Computed values

Task: estimate the GGA-PBEsol result for Ti2H5 in R-3m.
Answer: density ρ 3.92 g/cm3 and DOS(EF) 0.38 per eV per atom

Q: What does r²SCAN give for CoNiGa3 in P3m1?
A: The density ρ is 8.06 g/cm3, the energy relative to the most stable decomposition products is 15 meV per atom, the cohesive energy per atom is 3.88 eV per atom and the DOS(EF) is 0.49 per eV per atom.

Q: What does r²SCAN give for TaIrGe in Pnma?
A: The density ρ is 15.51 g/cm3, the energy relative to the most stable decomposition products is 304 meV per atom, the cohesive energy per atom is 6.72 eV per atom and the DOS(EF) is 0.48 per eV per atom.

Task: estimate the r²SCAN result for Fe3Ni5Si6B2 in P1.
Answer: density ρ 6.66 g/cm3, energy relative to the most stable decomposition products 131 meV per atom, cohesive energy per atom 5.12 eV per atom and DOS(EF) 0.12 per eV per atom